Computed values

At the r²SCAN shifted to the HSE06 gap level, Na3Mg2SbSe6 in C2/m shows a calculated blueshift of the absorption onset from the bandgap of 0.22 eV, an energy at which direct absorption first reaches 10 per micrometre of 1.67 eV, a 589 nm absorption coefficient due to k-conserving transitions of 8.7 per μm and an ideal solar conversion efficiency of a 0.5 micron thick PV cell without phonon-assisted absorption of 26.3 %. According to r²SCAN+rVV10 shifted to the HSE06 gap, Na2CdPuSe4 in P2/m, no. 10 has a calculated blueshift of the absorption onset from the bandgap of 0.24 eV, an energy at which direct absorption first reaches 10 per micrometre of 1.51 eV, a 589 nm absorption coefficient due to k-conserving transitions of 8.9 per μm and an ideal solar conversion efficiency of a 0.5 micron thick PV cell without phonon-assisted absorption of 25.7 %. At the r²SCAN+rVV10 shifted to the HSE06 gap level, Fr2AgBr5 in I4mm, no. 107 shows a calculated blueshift of the absorption onset from the bandgap of 0.18 eV, an energy at which direct absorption first reaches 10 per micrometre of 1.17 eV, a 589 nm absorption coefficient due to k-conserving transitions of 27 per μm and an ideal solar conversion efficiency of a 0.5 micron thick PV cell without phonon-assisted absorption of 25.7 %. According to r²SCAN shifted to the HSE06 gap, KTlOsF6 in C2 has a calculated blueshift of the absorption onset from the bandgap of 0.08 eV, an energy at which direct absorption first reaches 10 per micrometre of 5.62 eV, a 589 nm absorption coefficient due to k-conserving transitions of 0.00 per μm and an ideal solar conversion efficiency of a 0.5 micron thick PV cell without phonon-assisted absorption of 3.8 %.